Computed values

Crystal & Symmetry & Case & lab value & Theory & Remark & Result \\
\hline
amorphous Si-Mg-P-O (cation ratio Si:Mg:P = 74:20:6) & - & - & - & r2SCAN+rVV10 & a learned potential made the glass; the cells have voids & 300 K min. thermal conductivity (Cahill-Pohl) 1.0 W/m-K; Cahill minimum lattice thermal conductivity κ$_{min}$ at high temperature 1.2 W/m-K; longitudinal speed of sound 5.80 km/s; shear wave velocity 3.47 km/s \\
Al$_2$Fe$_2$V$_3$ & R$\bar{3}$m, no. 166 & - & - & DFT (r2SCAN) & - & mean V Bader volume 12.0 Å³; mean Fe Bader volume 17.7 Å³; mean Al Bader volume 9.2 Å³ \\
YAu2Sb & I4/mmm & - & - & DFT (r2SCAN) & - & interband contribution to ε$_2$ at 3 eV 11; interband contribution to ε$_2$ at 5 eV 7.1 \\
Hg$_2$SIBr & C2/m, no. 12 & - & - & r2SCAN+rVV10 & - & shortest Hg–S bond length 2.36 Å; shortest Hg–Br bond length 2.48 Å; shortest Hg–I bond length 2.77 Å \\
cubic NiAl(110) on orthorhombic antiperovskite Ca$_3$AsN(100) & - & - & - & r2SCAN+rVV10 & - & shortest distance across the interface 1.92 Å; interfacial dipole 2.91 eV \\
MgCaSrSbP & Cmc2$_1$, no. 36 & negative charge carriers (e⁻) & - & HSE06 with spin–orbit coupling & - & S at carrier concentration 1e+18 cm⁻³ and T = 300 K -397 uV/K; S at carrier concentration 1e+19 cm⁻³ and T = 300 K -206 uV/K; S at carrier concentration 1e+20 cm⁻³ and T = 300 K -66 uV/K; S at carrier concentration 1e+21 cm⁻³ and T = 300 K -22 uV/K \\
Co$_4$NbSc$_3$ & I4/mmm, no. 139 & - & - & DFT (r2SCAN) & - & magnitude of the Co quadrupole coupling constant 2.88 MHz; highest pure quadrupole resonance frequency of cobalt 0.571 MHz \\
ordered SnTe$_{0.25}$Se$_{0.25}$S$_{0.5}$ & P2/m, monoclinic & - & - & r2SCAN+rVV10 & metallic, and in good metals electrons carry most of the heat & B/G ratio 1.77; speed of sound (longitudinal) 4.07 km/s; transverse wave speed c$_T$ 2.31 km/s; average sound velocity 2.57 km/s; θ$_D$ 256 K; κ$_L$,min 0.54 W/m-K \\
V$_2$HfN & P4/nmm, no. 129 & - & - & hybrid DFT (HSE06) & - & volume 12.6 Å³ per atom \\
MoCaF$_6$ & R$\bar{3}$, no. 148 & - & - & r2SCAN+U & - & mass density 3.18 g cm⁻³ \\
HgAgLiBr$_4$ & Imma, no. 74 & - & - & r2SCAN+rVV10 & - & Ag 4d orbital occupancy per atom 9.9; DOS-weighted average of E − E$_{VBM}$ over occupied Ag 4d states -2.14 eV; Hg 5d orbital occupancy per atom 10; DOS-weighted average of E − E$_{VBM}$ over occupied Hg 5d states -6.38 eV; Br 4p orbital occupancy per atom 5.6; DOS-weighted average of E − E$_{VBM}$ over occupied Br 4p states -2.39 eV \\
Sr3Al2O6 & I4/mmm & holes & - & HSE06 with spin–orbit coupling & - & maximum power factor divided by relaxation time at 300 K 6.5 ×10¹⁰ W/(m K² s); maximum power factor divided by relaxation time at 600 K 18 ×10¹⁰ W/(m K² s); maximum power factor divided by relaxation time at 900 K 29 ×10¹⁰ W/(m K² s) \\
CdPb$_2$O$_2$Cl$_2$ & C2/m, no. 12 & - & - & r2SCAN+rVV10 & - & heat of formation -1.44 eV atom⁻¹ \\
D019 WIr3 & P63/mmc & - & - & DFT (r2SCAN) & - & CIE L* 80; CIE 1976 a* coordinate -2; CIELAB b* (+ yellow, − blue) -2; C* (CIELAB color) 3 \\
Ti$_4$CN & P2$_1$/c, no. 14 & - & - & DFT (r2SCAN) & - & energy below which phonons contribute half of the electrical resistivity at 77 K 26 meV \\
C$_{19}$H$_{18}$O & Cc, no. 9 & - & - & r2SCAN+rVV10 & - & hull distance 197 meV atom⁻¹; atomisation energy per atom 5.06 eV atom⁻¹; mass density 1.26 g cm⁻³ \\
rhombohedral B$_6$P(0001) on cubic HfO$_2$(111) & - & - & - & r2SCAN+rVV10 & - & ideal work of separation 1.97 J/m²; shortest distance across the interface 1.39 Å; interfacial dipole 1.30 eV \\
C$_{12}$H$_9$ClN$_4$O$_6$ & P2$_1$, no. 4 & - & - & r2SCAN+rVV10 & - & NN C–C separation 1.37 Å; shortest C–Cl bond length 1.72 Å \\
ordered PdSn$_{0.75}$Ge$_{0.25}$ & Pm, no. 6 & - & - & DFT (r2SCAN) & - & CIE L* 82; CIE 1976 a* coordinate 0.00; CIELAB b* (+ yellow, − blue) 1; C* (CIELAB color) 1 \\
Fe$_2$Ca$_2$O$_5$ & Pbam, no. 55 & - & Fe2Ca2O5 (Pnma): density 3.98 g/cm³ & r2SCAN+U & - & hull distance 40 meV atom⁻¹; mass density 4.21 g cm⁻³ \\
Ba$_2$PoF$_8$ & Imm2, no. 44 & - & - & r2SCAN shifted to the HSE06 gap with spin–orbit coupling & - & refractive index along the a axis at 589 nm 1.73; refractive index along the b axis at 589 nm 1.76; refractive index n$_c$ at 589 nm 1.68 \\
CuCsS$_4$ & P2$_1$2$_1$2$_1$, no. 19 & - & - & r2SCAN+rVV10 & - & energy separation ΔE to the next valence band 0.00 eV \\
FeGe2F6 & C2/c & - & - & r2SCAN+U+rVV10 & - & conduction-band effective mass along c 0.16 m_e; electron effective mass along b 1.1 m_e; effective electron mass along a* 10 m_e \\
GaBaON & Pca2$_1$, no. 29 & - & - & DFT (r2SCAN) & - & shortest Ga–N bond length 1.91 Å; shortest Ga–O bond length 1.95 Å; shortest Ba–O bond length 2.65 Å \\